{"compound": "SrLa2O4", "space_group": "Fd-3m", "system": "(110) surface, ending in half a plane of La over O", "method": "DFT-r2SCAN", "surface energy [J/m2]": 1.09}
{"compound": "C6H10O6", "space_group": "C2", "system": "at 4 GPa", "method": "TASK", "calculated band gap [eV]": 5.09}